Simulation summary

1. Zr<sub>6</sub>Ga<sub>3</sub>C<sub>2</sub>N (C2/m, #12): r²SCAN absorptive part ε<sub>2</sub> of the interband dielectric function averaged from 800 to 2500 nm 30
2. LaMgPtZn<sub>2</sub> (Imm2, #44): r²SCAN size of the Mg NMR quadrupolar coupling C<sub>Q</sub> 4.16 MHz, highest pure quadrupole resonance frequency of magnesium 1.12 MHz
3. RhGaO<sub>4</sub>(110) surface (I4<sub>1</sub>md, #109), 11.2-Å-thick slab: DFT-LDA electronic density of states near the Fermi level (within about 0.2 eV) 0.607 states/eV per atom
4. ordered Mg<sub>0.75</sub>Cd<sub>0.25</sub>O (Pmn2<sub>1</sub>, #31): HSE calculated smallest direct gap 3.86 eV, mass density 4.04 g/cm^3, signed distance to the hull of all other phases (positive above) 76 meV atom⁻¹
5. Nb2Ni3 (I4/mmm): PET-OMat-S (machine-learned potential) lowest q = 0 optical phonon frequency ν<sub>opt</sub> (minus sign if imaginary) 106.5 cm⁻¹
6. TiNb<sub>3</sub>(PO<sub>4</sub>)<sub>6</sub> (P1, #1): r2SCAN+U Ti-site V<sub>zz</sub> 7.93 ×10²¹ V/m², quadrupole asymmetry parameter for titanium 0.14, size of the Ti NMR quadrupolar coupling C<sub>Q</sub> 47.4 MHz, highest pure quadrupole resonance frequency of titanium 10.1 MHz
7. InOCl/GaS heterobilayer: r2SCAN+rVV10 interfacial binding energy (E<sub>b</sub>) 10.0 meV/Å², interlayer distance d 3.34 angstrom, interface dipole Δ -0.0187 eV
8. ordered Ga<sub>0.5</sub>Al<sub>0.5</sub>P (P-4m2, #115), native phosphorus interstitial (P<sub>i</sub>), at the chemical potential limit most favorable to the defect: r2SCAN with HSE06 band edges (remark: further charges may be stable) defect formation energy at the valence band maximum (q = +3) 2.38 eV, defect formation energy at the valence band maximum (q = +2) 2.62 eV, defect formation energy at the valence band maximum (q = +1) 2.41 eV, defect formation energy at the valence band maximum (q = 0) 3.73 eV, defect formation energy at the valence band maximum (q = -1) 5.05 eV
9. Pt<sub>2</sub>NiCuAl<sub>2</sub> (R3m, #160), shear strain of +4.5% between the [1-100] and [11-20] directions: PBEsol+DMFT largest persistent d-electron local moment in the paramagnet 0.275 μB, maximum short-time (τ = 0) d-shell moment 1.026 μB, quasiparticle mass enhancement 1.575
10. wurtzite indium arsenide (P6<sub>3</sub>mc, #186), under uniaxial strain of +3% in the [0001] direction: rMS-RPBEl strain-induced change in total energy 7.694 meV atom⁻¹, uniaxial stress (+ tensile, − compressive) 2.731 GPa
11. CaZn<sub>10</sub>Al<sub>2</sub> (Fmmm, #69): r²SCAN formation energy per atom -0.14 eV atom⁻¹
12. Gd<sub>5</sub>Si<sub>3</sub>/Si (111): r2SCAN with HSE06 band edges (remark: 4f levels left out) n-type barrier height 0.27 eV, p-type barrier height 0.85 eV
13. LuSbSe (I4/mmm, #139), keeping the ScSbSe lattice: SevenNet-0 (machine-learned potential) lowest q = 0 optical phonon frequency ν<sub>opt</sub> (minus sign if imaginary) 41.42 cm⁻¹
14. Pt<sub>2</sub>CuZn (P4/mmm, #123): r²SCAN magnetization M 0.00 μB per atom
15. ScNbIr2Bi2 (Pmn21), at 600 K: r²SCAN third-order anharmonic force in classically sampled thermal configurations as a percent of the harmonic force 20, percentage contribution of four-phonon processes to the scattering of heat-carrying phonons 7, percentage contribution of tunneling to thermal conductivity 3
16. Rb3KCe2Se6 (C2/m): r2SCAN+rVV10 conduction-band effective mass 46.00 mₑ
17. ZnVO3 (Cmcm): PBEsol+U static dielectric constant κ 8.4
18. LaFeTeO<sub>6</sub> (P-31c, #163): r2SCAN+U m<sub>e</sub>* in the ab plane 7.5 mₑ
19. C<sub>15</sub>H<sub>14</sub>N<sub>2</sub>O<sub>4</sub> (C2/c, #15): r2SCAN+rVV10 per-atom electron population of the occupied C(2p) states 2.7, barycentre of the filled part of the C 2p band referenced to the valence band edge E<sub>v</sub> -4.83 eV, per-atom electron population of the occupied H(1s) states 0.7, barycentre of the filled part of the H 1s band referenced to the valence band edge E<sub>v</sub> -5.25 eV, per-atom electron population of the occupied O(2p) states 4.4, barycentre of the filled part of the O 2p band referenced to the valence band edge E<sub>v</sub> -3.66 eV
20. film of Ag (100) on Ba<sub>2</sub>PdF<sub>6</sub> (100): r2SCAN+rVV10 with HSE06 band edges (remark: this method failed a lab check: a barrier's change between two metals on one substrate) n-type barrier height 1.05 eV, p-type barrier height 2.98 eV
21. CaScNi<sub>2</sub>Si<sub>4</sub> (Amm2, #38): r²SCAN calculated electronic band gap 0.00 eV
22. Lu2Ni12As7 (P-6): r²SCAN 5d-projected local density of states at the Fermi level per eV per lutetium atom 0.46, 4f-projected local density of states at the Fermi level per eV per lutetium atom 0.002, 3d-projected local density of states at the Fermi level per eV per nickel atom 0.61, 4s-projected local density of states at the Fermi level per eV per arsenic atom 0.024, 4p-projected local density of states at the Fermi level per eV per arsenic atom 0.30
23. Zn2GeS4 (I-42m), at 600 K: r²SCAN third-order anharmonic force in classically sampled thermal configurations as a percent of the harmonic force 25, percentage contribution of four-phonon processes to the scattering of heat-carrying phonons 18, percentage contribution of tunneling to thermal conductivity 2
24. CoRh<sub>3</sub>S<sub>8</sub> (R-3m, #166): rVV10 formation energy per atom -0.40 eV atom⁻¹